Simulation summary

[r²SCAN] CuGe3Se4 (Pmn21): E_hull = 124 meV atom⁻¹, atomisation energy per atom = 3.34 eV/atom, Fermi-level density of states = 0.20 per eV per atom, Sommerfeld parameter γ from the bare DOS at EF = 3.68 mJ/(mol K²), mass density = 5.40 g/cm3
[r2SCAN+rVV10] La4As3 (R-3m): E_hull = 56 meV atom⁻¹, atomisation energy per atom = 5.24 eV/atom, Fermi-level density of states = 0.44 per eV per atom, Sommerfeld parameter γ from the bare DOS at EF = 7.28 mJ/(mol K²), mass density = 5.73 g/cm3
[r2SCAN+rVV10] NiPt5Te12 (C2/m): E_hull = 15 meV atom⁻¹, atomisation energy per atom = 4.02 eV/atom, Fermi-level density of states = 0.31 per eV per atom, Sommerfeld parameter γ from the bare DOS at EF = 13.0 mJ/(mol K²), mass density = 9.17 g/cm3, energy of formation including the spin-orbit interaction = -0.361 eV/atom
[r²SCAN] YZr3Ru4 (R-3m): E_hull = 15 meV atom⁻¹, atomisation energy per atom = 6.43 eV/atom, Fermi-level density of states = 0.26 per eV per atom, Sommerfeld parameter γ from the bare DOS at EF = 4.96 mJ/(mol K²), mass density = 8.91 g/cm3
[r²SCAN] Mn3Ga4 (C2/m): E_hull = 65 meV atom⁻¹, atomisation energy per atom = 3.15 eV/atom, Fermi-level density of states = 0.41 per eV per atom, Sommerfeld parameter γ from the bare DOS at EF = 6.86 mJ/(mol K²), mass density = 6.78 g/cm3
[r²SCAN] La3CoAg (Pnma): E_hull = 0.0 meV atom⁻¹, atomisation energy per atom = 4.02 eV/atom, Fermi-level density of states = 0.79 per eV per atom, Sommerfeld parameter γ from the bare DOS at EF = 9.35 mJ/(mol K²), mass density = 6.83 g/cm3
[r²SCAN] La3Ag (Imm2): E_hull = 28 meV atom⁻¹, atomisation energy per atom = 3.77 eV/atom, Fermi-level density of states = 0.94 per eV per atom, Sommerfeld parameter γ from the bare DOS at EF = 8.84 mJ/(mol K²), mass density = 6.79 g/cm3
[r²SCAN] Cu6Au3Zn (P21/m): E_hull = 24 meV atom⁻¹, atomisation energy per atom = 3.57 eV/atom, Fermi-level density of states = 0.28 per eV per atom, Sommerfeld parameter γ from the bare DOS at EF = 6.5 mJ/(mol K²), mass density = 12.71 g/cm3, energy of formation including the spin-orbit interaction = -0.066 eV/atom